DFT results

According to r²SCAN+rVV10, Mg8Hg23RhSe32 [P-42m] has a mass density of 6.88 g/cm³, an energy above the lowest-energy combination of other phases of 67 meV atom⁻¹, a cohesive energy per atom of 2.44 eV atom⁻¹ and a DOS at the Fermi level of 0.00 per eV per atom.
According to r²SCAN+rVV10, CrAsSe3 [Pnma] (at 600 K) has a median speed of the phonons responsible for heat conduction along the hardest heat-flow direction of 1.3 km s⁻¹ and a median phonon lifetime (heat-carrying modes, minimum-κ direction) of 15 ps.
At the r²SCAN level, Ga4RhNi3Y2 [No. 115] shows an ε″ (interband, 3 eV) of 8.8 and an ε″ (interband, 5 eV) of 6.2.
According to r²SCAN+rVV10, a-BiPbOx (Bi:Pb = 50:50) (remark: a learned potential made the glass; the cells have voids) has a ρ of 8.19 g/cm³.